First-principles data

| formula | space group | theory | remark | enthalpy of mixing ΔH_mix from the R-3m end members Ba2SbBr and Ba2BiBr [meV per atom] |
|---|---|---|---|---|
| Ba6Bi2SbBr3 | C2/m | LDA | doubtful: it includes the strain energy of another functional's geometry | 0.343 |